Calculated properties

Crystal  Space group  System  Method  Remark  Specific surface energy [J m-2]
InGa3N4  Pmn21  (110) surface  r2SCAN  -  1.78
Hf₂Ni₂Sn(100) surface  P4₂/mnm  10.5 Å thick layer  r²SCAN+rVV10  doubtful: it includes the strain energy of another functional's geometry  2.33
Rb₂GeH₂(001) surface  P1̄  -  r2SCAN  -  0.10
ScCrO₄(110) surface  I4₁/amd  terminated by 2 O, with ScCr beneath  r2SCAN  -  0.74
Mg₆AuBi₂(101̄0) surface  P6̄2m  6.6 Å thick layer  HSE06  doubtful: it includes the strain energy of another functional's geometry  0.52
Sc₆S₅(131) surface  C2/m  -  r²SCAN+rVV10  -  0.88
Ba2Cu2ThS5  C2/m  (100) surface, ending in Ba over S  r2SCAN  -  0.53
K2W2O7  P21/c  (010) surface, 13.7 Å film  PBEsol  -  0.17
Ag₇Al₃(110) surface  Pmm2  9.4 Å thick layer  vdW-DF3-opt2  doubtful: it includes the strain energy of another functional's geometry  0.94
La₂IrRhB₂N₂(001) surface  P4̄m2  7.5 Å thick layer  PET-OMAD-S (machine-learned potential)  -  0.65
Bi₂₄OsSb₇S₄₈(11̄1) surface  P1  -  r²SCAN+rVV10  -  0.44
Mo4N5  P63mc  (0001) surface  r2SCAN  -  1.21
TiTa₂AlC₂(0001) surface  P6₃/mmc  -  r2SCAN  -  2.62
LaPd  Cmcm  (001) surface, ending in LaPd over LaPd  r2SCAN  -  1.02
K₂PdPoSe(031) surface  Imm2  -  r²SCAN+rVV10  may be polar  0.47
Sr₄Re₆O₁₉(100) surface  I23  -  r2SCAN  -  1.07
MgInAlF6  P312  (0001) surface, ending in half a plane of In over 3 F  r2SCAN  -  0.10
Mg₄InGa₃Sb₄Se₄(0001) surface  P3m1  -  r²SCAN+rVV10  may be polar  0.59
Hf₂N(010) surface  Pnnm  10.9 Å thick layer  r²SCAN+D3(BJ)+SOC  doubtful: it includes the strain energy of another functional's geometry  3.01
Y4Si2O7S3  I41/amd  (101) surface, ending in half a plane of S over Si  r2SCAN  -  0.96
2H-TaS2  P63/mmc  (0001) surface  r²SCAN+rVV10  -  0.19
LaV₃O₉(001) surface  P2₁/m  terminated by 2 O, with VO beneath  r2SCAN  -  0.42
La₄PdGa₁₂(211) surface  Im3̄m  -  r2SCAN  -  0.92
Pd₈AgGa₂(110) surface  C2/m  7.6 Å thick layer  r²SCAN+SOC  doubtful: it includes the strain energy of another functional's geometry  1.58